First-principles data

| Compound | Symmetry | System | Theory | Result |
|---|---|---|---|---|
| Zn$_2$GeSiP$_4$ | I$\bar{4}$ | - | HSE06+SOC | undoped Seebeck coefficient at 900 K 145 uV/K |
| Ir2CuAl6 | P-3m1 | - | PBEsol | wavenumber of the lowest-lying optical phonon at the Brillouin zone centre (negative if imaginary) 61.67 cm⁻¹; basal-plane resistivity due to electron-phonon scattering at 300 K 12.47 micro-ohm cm; phonon contribution to the c-axis resistivity at 300 K 16.57 micro-ohm cm; total EPC strength λ 0.484; mean free path of electrons at 300 K 8.743 nm |
| C$_{12}$H$_{16}$BN$_6$NaS$_3$ | P$\bar{1}$ | - | r2SCAN+rVV10 | ∂E$_g$/∂p -91.9 meV/GPa; theoretical band gap volume deformation potential 1.12 eV; theoretical dE_g^dir/d ln V 0.98 eV; incompressibility K 12.2 GPa |
| TiVC | I$\bar{4}$2d | - | r²SCAN | hyperbolic bandwidth 0.00 eV; chroma C* 3; L* 77; CIELAB a* 0.00; CIELAB yellow-blue coordinate b* 3; lowest principal plasma energy 2.51 eV |
| In$_3$Ga$_3$PAs$_5$ | Cm | zinc dopant on a gallium site ($\mathrm{Zn_{Ga}}$) (site 2 of 3), on 1 of 9 sublattice sites | TASK | theoretical largest spacing between adjacent energy levels near the Fermi level 1.027 eV; theoretical occupied-unoccupied gap 0.000 eV |
| Ti3GeN2 | P63/mmc | - | r²SCAN | σ$_{abs}$/V for a small spherical nanoparticle in water at λ = 400–700 nm 20 μm²/μm³; σ$_{abs}$/V for a small spherical nanoparticle in water at λ = 700–1350 nm 2.8 μm²/μm³ |
| ZrRh$_2$Al$_5$ | I4/mmm | - | r²SCAN | real dielectric function ε$_1$(633 nm) 3.9; imaginary permittivity ε″ at 633 nm 22 |
| NaCeS$_2$ | R$\bar{3}$m | - | r²SCAN | basal-plane hole effective mass 20 m₀ |
| Sr$_5$MgS$_6$ | C2/m | - | r²SCAN | wavenumber of the lowest-lying optical phonon at the Brillouin zone centre (negative if imaginary) 88.55 cm⁻¹; mean electronic dielectric constant ε$_∞$ 4.428; zero-frequency electronic refractive index (directional average) 2.104 |
| VFe$_2$Pt$_9$ | P4/mmm | - | r²SCAN | V spin moment magnitude (with SOC) 1.45 μB; Fe spin moment magnitude (with SOC) 3.60 μB |
| CaBi2Ta2O9 | C2/m | - | r²SCAN | electron DOS mass m$_{de}$ 1.0 m₀; effective DOS N$_c$ (T = 300 K) 2.7e+19 cm^-3; E$_{CB2}$ − E$_{CB1}$ 0.13 eV; hole effective mass 3.1 m₀; valence-band density-of-states effective mass 7.3 m₀; 300 K effective density of valence-band states N$_V$ 4.9e+20 cm^-3 |
| Mn$_2$GeSe$_4$ | I$\bar{4}$2m | - | PBEsol | electron effective mass 0.81 m₀ |